Computed values

r²SCAN gives tetragonal V4CrCo [No. 123] a heat of formation of -0.1 eV atom⁻¹.

r²SCAN predicts that LuSbCl6 [C2] (remark: doubtful: it includes the strain energy of another functional's geometry) has a heat of formation of -1.8 eV atom⁻¹.

TM gives AlB2-type ScB2 [P6/mmm] a heat of formation of -0.9 eV atom⁻¹. Measurements on it find a formation enthalpy of -63.3 kcal/mol, or -0.915 eV/atom (298 K).

PBEsol predicts that monoclinic Ta2Pd5Ir5 [No. 13] (2:2 superlattice) has a heat of formation of -0.3 eV atom⁻¹.

r²SCAN predicts that monoclinic YBiGaAlO6 [No. 4] has a heat of formation of -2.6 eV atom⁻¹.

r²SCAN predicts that Mg3PdCu2 [P-3m1] has a heat of formation of -0.3 eV atom⁻¹.

PBEsol gives tetragonal Al5Ni [No. 123] a heat of formation of -0.2 eV atom⁻¹.

r²SCAN predicts that FeRh2Ir [I4/mmm] has a heat of formation of -0.1 eV atom⁻¹.

RPBE predicts that RbBO2 [R-3c] has a heat of formation of -2.2 eV atom⁻¹. As measured, it has a formation enthalpy of -974.9 kJ/mol (298 K).

HSE06 predicts that monoclinic Sm2C2Te [No. 15] has a heat of formation of -0.9 eV atom⁻¹.

r²SCAN predicts that tetragonal GaV2O4 [No. 141] has a heat of formation of -2.4 eV atom⁻¹.

r²SCAN gives monoclinic Y3Cu2Au4 [No. 12] a heat of formation of -0.7 eV atom⁻¹.

r²SCAN gives monoclinic CeAs2P3 [No. 11] a heat of formation of -0.6 eV atom⁻¹.

N12 gives hexagonal CaRh3GaGe [No. 187] a heat of formation of -0.7 eV atom⁻¹.

HSE06+D3(BJ) gives BiSb3Te6 [Cm] a heat of formation of -0.1 eV atom⁻¹.

r²SCAN gives orthorhombic Na2Pt3O4 [No. 71] a heat of formation of -1.0 eV atom⁻¹.

PBEsol predicts that Cd3Zn3O2Te4 [Cm] has a heat of formation of -0.5 eV atom⁻¹.

r²SCAN predicts that monoclinic Tl2RuCl2Br4 [No. 12] has a heat of formation of -0.9 eV atom⁻¹.

PBEsol predicts that monoclinic RbH2PO3S [No. 8] has a heat of formation of -1.6 eV atom⁻¹.

r²SCAN predicts that rhombohedral CuNi3O6 [No. 146] has a heat of formation of -1.0 eV atom⁻¹.

PBEsol predicts that hexagonal La2GaSi2Ge [No. 187] has a heat of formation of -0.7 eV atom⁻¹.

SevenNet-0 (machine-learned potential) gives monoclinic Na2AcYSe4 [No. 10] a heat of formation of -1.7 eV atom⁻¹.

r2SCAN+U predicts that tetragonal Ba3Mn2O6 [No. 139] has a heat of formation of -2.6 eV atom⁻¹.

r²SCAN predicts that KTlTiO3 [C2/c] has a heat of formation of -2.3 eV atom⁻¹.